First-principles data

Task: estimate the HSE06 result for monoclinic KCaMnCl₆ (space group C2/c).
Answer: calculated smallest direct band-gap energy E_g,dir 1.87 eV

Task: estimate the HSE06 result for orthorhombic BaCaV₂O₇ (space group Pnma).
Answer: calculated smallest direct band-gap energy E_g,dir 4.86 eV and calculated band-gap energy (incl. SOC) 4.85 eV

Task: estimate the RPBE result for platinum (Pt).
Answer: magnetic moment 0.00 μB/atom

Task: estimate the r²SCAN result for tetragonal YGeS (space group P4/nmm).
Answer: plasma energy 5.53 eV, root-mean-square Fermi velocity 8.97 ×10⁵ m/s, ρλ 17.0 ×10⁻¹⁶ Ω m², min. plasma freq. 1.18 eV, max. plasma freq. 6.72 eV and resistivity × MFP along the best axis 11.7 ×10⁻¹⁶ Ω m²